When Ca4Si3B18 (I-4m2) is calculated with DFT (r2SCAN), the calculated density is 2.49 g/cc, the energy above the convex hull of competing phases is 46 meV/atom, the cohesive energy of the solid is 5.76 eV per atom and the N(E_F) is 0.11 per eV per atom.